First-principles data

AuAsO4 (C2/c, #15), negative charge carriers (e⁻); r2SCAN+SOC; thermopower at 300 K for a doping level of 1e+18 cm⁻³ -710 μV K⁻¹; thermopower at 300 K for a doping level of 1e+19 cm⁻³ -512 μV K⁻¹; thermopower at 300 K for a doping level of 1e+20 cm⁻³ -319 μV K⁻¹; thermopower at 300 K for a doping level of 1e+21 cm⁻³ -155 μV K⁻¹
CrScC2 (P63/mmc, #194), (10-10) face, terminated by Cr (out of CrC2) over 2 C (out of CrC2) and 2 Sc; r²SCAN; magnetization integrated within the sphere around each topmost Cr atom 2.47 μ_B
In2Al4PSb5 (P3m1), on the lattice of In2Ga4PSb5; r²SCAN; lowest photon energy hν with α ≥ 10 μm⁻¹ 2.374 eV; optical reflectance for 589 nm light 35.35 %; optical constant n at 589 nm 3.917; imaginary refractive index (589 nm) 0.241; optical constant n at 193 nm 0.946; imaginary refractive index (193 nm) 2.359
Ir2FeMn (P4/mmm, #123); r²SCAN; bulk modulus B0 233 GPa
film of TiAlN2 (001) [rock salt (100)] on PtSi (100); r2SCAN+rVV10; W_sep 2.66 J/m²; minimum atom–atom distance between film and substrate 1.88 Å; V_CPD -3.43 eV
MnAg2SiSe4 (I-4, #82), fixed Na2MnSiSe4 cell; PBEsol+U; largest on-site spin moment 4.552 μ_B
CuNa2P2O7 (C2/c, #15); r²SCAN (remark: without LO-TO splitting); highest Γ-point phonon frequency 1199 cm-1
Rb6SeI4 (R-3c, #167); r²SCAN; total magnetic moment per atom 0.00 μB per atom
CrRb3F7 (P4/mbm, #127); r2SCAN+U; ratio of bulk to shear moduli (K/G) 2.16; compressional wave velocity 3.54 km/s; transverse sound velocity 1.89 km/s; mean acoustic wave velocity 2.11 km/s; Debye characteristic temperature 244 K; κph,min 0.61 W m-1 K-1
NpCaO4 (C2/m, #12); r2SCAN+rVV10; heat of formation -3.27 eV atom⁻¹
SrCu(SO4)2 (P-1); r2SCAN shifted to the HSE06 gap; zero-frequency electronic refractive index 1.68; high-frequency dielectric constant 2.81; optical constant n at 589 nm 1.69; zero-frequency electronic birefringence Δn(0) 0.074; birefringence (λ = 589 nm) 0.085; Abbe number Vd 56
NbLuS4 (I41/a, #88); TM (remark: doubtful); hole effective mass (harmonic mean over directions) 0.946 mₑ